r2SCAN run on La12Pd5Sn (Immm) finished: n(La 5d) per atom summed over filled states = 2.1, centre of gravity of the occupied La 5d states with respect to the Fermi energy = -1.52 eV, n(La 4f) per atom summed over filled states = 0.1, centre of gravity of the occupied La 4f states with respect to the Fermi energy = -1.69 eV, n(Pd 4d) per atom summed over filled states = 9.1, centre of gravity of the occupied Pd 4d states with respect to the Fermi energy = -3.64 eV
r2SCAN+U run on NaCeIn2Br6 (R3) finished: n(Ce 5d) per atom summed over filled states = 1.6, n(Ce 4f) per atom summed over filled states = 1.2, Ce 4f-band center vs. VBM (occupied states) = -0.12 eV, n(In 5s) per atom summed over filled states = 1.9, In 5s-band center vs. VBM (occupied states) = -2.40 eV, n(In 5p) per atom summed over filled states = 0.7